{"compound": "Zr2Al3", "space_group": "Fdd2", "system": "(001) biaxial strain, ε = -1%", "method": "DFT (r2SCAN)", "reflectance at 589 nm [%]": 50.95, "refractive index at 589 nm": 3.393, "extinction coefficient at 589 nm": 2.894, "refractive index at 193 nm": 1.730, "extinction coefficient at 193 nm": 2.711}
{"compound": "AlB2-type hafnium diboride", "method": "MGGAC", "reflectance at 589 nm [%]": 51.57, "refractive index at 589 nm": 3.464, "extinction coefficient at 589 nm": 2.947, "refractive index at 193 nm": 1.939, "extinction coefficient at 193 nm": 1.840}
{"compound": "antiperovskite tetracobalt nitride", "system": "under 8 GPa", "method": "vdW-DF2", "reflectance at 589 nm [%]": 56.65, "refractive index at 589 nm": 2.578, "extinction coefficient at 589 nm": 3.314, "refractive index at 193 nm": 0.937, "extinction coefficient at 193 nm": 1.989}
{"compound": "NaAu3ZrSe2S2", "space_group": "Cmm2", "system": "using the NaAg3ZrSe2S2 cell parameters", "method": "r2SCAN0+SOC", "reflectance at 589 nm [%]": 25.37, "refractive index at 589 nm": 3.017, "extinction coefficient at 589 nm": 0.186, "refractive index at 193 nm": 1.893, "extinction coefficient at 193 nm": 1.539}
{"compound": "ditungsten carbide (W2C)", "space_group": "P-31m", "system": "(11-20) biaxial strain, ε = +2%", "method": "AM05", "reflectance at 589 nm [%]": 53.60, "refractive index at 589 nm": 3.486, "extinction coefficient at 589 nm": 3.151, "refractive index at 193 nm": 2.260, "extinction coefficient at 193 nm": 2.293}
{"compound": "Au3Sn", "space_group": "Imm2", "method": "DFT (r2SCAN)", "reflectance at 589 nm [%]": 74.45, "refractive index at 589 nm": 1.998, "extinction coefficient at 589 nm": 4.722, "refractive index at 193 nm": 1.269, "extinction coefficient at 193 nm": 1.740}
{"compound": "ordered Ba0.5Sr0.5ZnSi", "space_group": "P4mm", "method": "MN15-L", "reflectance at 589 nm [%]": 52.61, "refractive index at 589 nm": 4.304, "extinction coefficient at 589 nm": 2.863, "refractive index at 193 nm": 0.850, "extinction coefficient at 193 nm": 1.833}
{"compound": "NiPt", "space_group": "Amm2", "system": "+1% uniaxial strain along [001], other dimensions held", "method": "DFT (PBEsol)", "reflectance at 589 nm [%]": 69.77, "refractive index at 589 nm": 2.429, "extinction coefficient at 589 nm": 4.514, "refractive index at 193 nm": 1.427, "extinction coefficient at 193 nm": 1.595}